Computed values

[r2SCAN + spin-orbit coupling] MgCaBaSb2 [Cmc21, #36], electron transport (remark: The undoped crystal's own electrons and holes change the coefficient by 10 μV/K or more up to 10¹⁸ per cm³ at 600 K and up to 10¹⁹ at 900 K, and the second set's often at heavier doping and lower temperature too. Those values hang on the gap, and on giving electrons and holes the same relaxation time. r2SCAN usually makes a gap too narrow. HSE06 gives these bands a gap of 0.63 eV): (PF/τ)_max (300 K) = 3.6 ×10¹⁰ W/(m K² s), (PF/τ)_max (600 K) = 10 ×10¹⁰ W/(m K² s), (PF/τ)_max (900 K) = 21 ×10¹⁰ W/(m K² s)
[HSE06 + spin-orbit coupling] LuBiO4 [P2/c], electrons: (PF/τ)_max (300 K) = 2.5 ×10¹⁰ W/(m K² s), (PF/τ)_max (600 K) = 6.8 ×10¹⁰ W/(m K² s), (PF/τ)_max (900 K) = 12 ×10¹⁰ W/(m K² s)
[r2SCAN + spin-orbit coupling] InHg2AgS4 [Cm, #8], electron transport (remark: The undoped crystal's own electrons and holes change the coefficient by 10 μV/K or more up to 10¹⁸ per cm³ at 300 K, up to 10¹⁹ at 600 K and up to 10¹⁹ at 900 K, and the second set's often at heavier doping and lower temperature too. Those values hang on the gap, and on giving electrons and holes the same relaxation time. r2SCAN usually makes a gap too narrow. HSE06 gives these bands a gap of 0.68 eV): largest ratio of power factor to scattering time at room temperature with a thermopower of at least 100 μV/K in magnitude = 0.81 ×10¹⁰ W/(m K² s), largest ratio of power factor to scattering time at 600 K with a thermopower of at least 100 μV/K in magnitude = 2.2 ×10¹⁰ W/(m K² s)
[r2SCAN + spin-orbit coupling] PaOBr3 [C2/m], electrons (remark: The electrons are so heavy that they may hop rather than move in bands, which the calculation assumes): (PF/τ)_max (300 K) = 4.1 ×10¹⁰ W/(m K² s), (PF/τ)_max (600 K) = 5.6 ×10¹⁰ W/(m K² s), (PF/τ)_max (900 K) = 6.3 ×10¹⁰ W/(m K² s)
[r2SCAN + spin-orbit coupling] Zn2InAsO6 [C2/c], electrons: (PF/τ)_max (300 K) = 2.0 ×10¹⁰ W/(m K² s), (PF/τ)_max (600 K) = 5.5 ×10¹⁰ W/(m K² s), (PF/τ)_max (900 K) = 9.9 ×10¹⁰ W/(m K² s)
[r2SCAN + spin-orbit coupling] Cu2AgPS4 [Pmn21, #31], electron transport: (PF/τ)_max (300 K) = 12 ×10¹⁰ W/(m K² s), (PF/τ)_max (600 K) = 26 ×10¹⁰ W/(m K² s), (PF/τ)_max (900 K) = 33 ×10¹⁰ W/(m K² s)
[r2SCAN + spin-orbit coupling] MgCuP [Pnma], holes (remark: The undoped crystal's own electrons and holes change the coefficient by 10 μV/K or more up to 10¹⁸ per cm³ at 300 K, up to 10¹⁹ at 600 K and up to 10²⁰ at 900 K, and the second set's often at heavier doping and lower temperature too. Those values, of which some even have their sign reversed, hang on the gap, and on giving electrons and holes the same relaxation time. r2SCAN usually makes a gap too narrow. HSE06 gives these bands a gap of 0.50 eV): (PF/τ)_max (300 K) = 8.5 ×10¹⁰ W/(m K² s), (PF/τ)_max (600 K) = 22 ×10¹⁰ W/(m K² s), (PF/τ)_max (900 K) = 39 ×10¹⁰ W/(m K² s)
[r2SCAN + spin-orbit coupling] Sr2GaSbO6 [I4/m], electrons: (PF/τ)_max (300 K) = 2.3 ×10¹⁰ W/(m K² s), (PF/τ)_max (600 K) = 6.3 ×10¹⁰ W/(m K² s), (PF/τ)_max (900 K) = 12 ×10¹⁰ W/(m K² s)
[r2SCAN + spin-orbit coupling] Ag2ZnSnS4 [I-42m], electrons (remark: The undoped crystal's own electrons and holes change the coefficient by 10 μV/K or more up to 10¹⁸ per cm³ at 900 K, and the second set's often at heavier doping and lower temperature too. Those values hang on the gap, and on giving electrons and holes the same relaxation time. r2SCAN usually makes a gap too narrow. HSE06 gives these bands a gap of 1.34 eV): largest ratio of power factor to scattering time at 900 K with a thermopower of at least 100 μV/K in magnitude = 7.6 ×10¹⁰ W/(m K² s)
[HSE06 + spin-orbit coupling] YNbN2 [P63/mmc], holes: (PF/τ)_max (300 K) = 3.0 ×10¹⁰ W/(m K² s), (PF/τ)_max (600 K) = 7.8 ×10¹⁰ W/(m K² s), (PF/τ)_max (900 K) = 13 ×10¹⁰ W/(m K² s)
[r2SCAN + spin-orbit coupling] HgTlAsS3 [Cmce, #64], holes: (PF/τ)_max (300 K) = 9.2 ×10¹⁰ W/(m K² s), (PF/τ)_max (600 K) = 21 ×10¹⁰ W/(m K² s), (PF/τ)_max (900 K) = 29 ×10¹⁰ W/(m K² s)
[HSE06 + spin-orbit coupling] Ac2O3 [P-3m1], electrons: largest ratio of power factor to scattering time at room temperature with a thermopower of at least 100 μV/K in magnitude = 2.4 ×10¹⁰ W/(m K² s)
[r2SCAN + spin-orbit coupling] aluminum niobate (AlNbO4) [P2/c, #13], holes: (PF/τ)_max (300 K) = 22 ×10¹⁰ W/(m K² s), (PF/τ)_max (600 K) = 45 ×10¹⁰ W/(m K² s), (PF/τ)_max (900 K) = 53 ×10¹⁰ W/(m K² s)